compound & symmetry & method & remark & formation energy per atom [eV per atom] & observed \\
\hline
Po1 Rb4 S1 & R-3m & r²SCAN+rVV10 & - & -1.12 & - \\
C1 La1 P1 Ru2 & Cmcm & DFT (r2SCAN) & - & -0.71 & - \\
BaSrSb2 & P-62m & r²SCAN+rVV10 & - & -1.19 & - \\
chromium uranium bromide CrUBr6 & C2/m & r²SCAN+U+rVV10 & - & -1.34 & - \\
La3YIn4O12 & Pm & DFT (r2SCAN) & - & -2.80 & - \\
C3 Cr2 Ge3 Nb4 & C2/c & DFT (r2SCAN) & - & -0.39 & - \\
rhenium iodide ReI3 & P21/m & r²SCAN+rVV10 & - & -0.07 & ReI3 (phase not stated): formation enthalpy = -10 kJ/mol, or -0.0259 eV/atom (single crystal, 298 K) \\
N1 P1 Se1 & P32 & hybrid DFT (HSE06) & doubtful: it includes the strain energy of another functional's geometry & 0.05 & - \\
palladium silver antimonide Pd2AgSb & P4/mmm & RPA@r²SCAN & - & -0.29 & - \\
O9 Pb3 Ru1 Ti1 Zr1 & Amm2 & MACE-MPA-0 (machine-learned potential) & - & -2.03 & - \\
La2Cu3Ge5 & Ibam & DFT (r2SCAN) & - & -0.51 & - \\
sodium gold titanium telluride NaAu3TiTe4 & P-43m & hybrid DFT (HSE06) & - & -0.52 & - \\
SrP2PtO6 & R-3m & DFT (PBEsol) & - & -1.78 & - \\
Mn2 O7 Sb2 & C2/m & r²SCAN+U & - & -1.70 & - \\
copper chromium sulfide CuCrS2 & P21/m & r²SCAN+rVV10 & - & -0.75 & - \\
uranium molybdenum carbide UMo4C4 & I4/m & hybrid DFT (HSE06) & - & -0.22 & - \\
potassium palladium hydride K6PdH2 & P-3m1 & r²SCAN+rVV10 & - & -0.11 & - \\
TeCl4 & C2/c & optB88-vdW & - & -0.80 & formation enthalpy = -77.38 kcal/mol (calorimetry) \\
intermetallic Ag2Ga3 & P-3m1 & DFT (r2SCAN) & - & 0.12 & - \\
Ca7VN6 & Pbcn & DFT (r2SCAN) & - & -1.12 & - \\
PbSbO2I & I4mm & HSE06+D3 & - & -1.07 & - \\
intermetallic ZrZnIn & Amm2 & DFT (r2SCAN) & - & -0.35 & - \\
copper aluminum fluoride CuAlF6 & R-3 & r²SCAN+D3(BJ)-ATM & - & -2.74 & - \\
C20H36N4O4P2S4 & P-1 & r²SCAN+rVV10 & - & -0.28 & - \\